Computed values

Task: estimate the r²SCAN result for RuRh3Be16Al4 in P3m1.
Answer: magnetic moment 0.00 μB per formula unit

Q: What does r²SCAN give for Rh2CoAl in Fm-3m?
A: The net magnetic moment is 3.0 μB/formula unit.

Q: What does PBE+U give for Li3V2SbO6 in C2/m, #12 (remark: another spin order may be lower)?
A: The magnetic moment is 4.00 μB/formula unit.

Task: estimate the r²SCAN result for IrNb15S32 in P1, #1 (remark: the magnetic order is undecided).
Answer: magnetic moment 0.00 μB per formula unit